Computed values

Crystal & Space group & Case & Theory & Result & measured \\
\hline
zirconium monosilicide (ZrSi) & Fm3̄m & - & r2SCAN+rVV10 & density 5.05 g cm⁻³; formation energy with respect to competing phases 243 meV/atom; crystal binding energy relative to isolated atoms 6.15 eV atom⁻¹; N(EF) 0.20 per eV per atom & ZrSi (phase not stated): density 5.654 g/cm³ (X-ray) \\
YCoIr₂B₂ & Cmmm & no spin & DFT (r2SCAN) & B0 249 GPa & - \\
NaBi & P4/mmm & - & DFT (r2SCAN) & mean atomic volume 28.2 Å^3/atom & - \\
Pb2SSe & P3m1 & - & DFT (PBEsol) & wavenumber of the lowest-lying optical phonon at the Brillouin zone centre (negative if imaginary) 36.17 cm-1 & - \\